Simulation summary

With PET-OMAD-S (machine-learned potential), we obtain for BaLaSi4 (P2/m) a conventional cell volume of 134.5 Å³, a number of atoms in the cell of 6 and a volume per atom of 22.41 Å³. Calculations on beta-cristobalite-type GeO2 (I-42d) with r²SCAN+D3(BJ)-ATM yield a conventional cell volume (12 atoms) of 188.5 Å³. Calculations on GeTe2 (Fdd2) with PET-OMat-S+D3(BJ) (machine-learned potential) yield a conventional cell volume (72 atoms) of 2518 Å³ and a volume per atom of 34.98 Å³. Calculations on lanthanum yttrium lutetium oxide (La2YLuO6) (P3m1) with DFT-PBEsol yield a conventional cell volume of 143.6 Å³, a number of formula units Z of 1 and a volume per atom of 14.36 Å³.